DFT results

[LAK] ZrCo3Ni3Si6 in Cmm2 (remark: another spin order may be lower): total magnetic moment per formula unit = 4.36 μB
[r²SCAN] CoMnCr4Se8 in #216 (remark: not the ground state): total magnetic moment per formula unit = 20.00 μB
[r2SCAN+rVV10] Ga4SbAs3 in #215: total magnetic moment per formula unit = 0.00 μB
[r2SCAN+U] CoSi2O5 in #7 (remark: the magnetic order is undecided): total magnetic moment per formula unit = 0.00 μB
[HISS] Ni2PbO4 in #227 (remark: another spin order may be lower): total magnetic moment per formula unit = 4.00 μB
[r²SCAN] Sc2HfZn5 in #139: total magnetic moment per formula unit = 0.53 μB
[r²SCAN] Rh6Ga19 in #12: total magnetic moment per formula unit = 0.00 μB
[r²SCAN] NbSn2 in #70: total magnetic moment per formula unit = 0.00 μB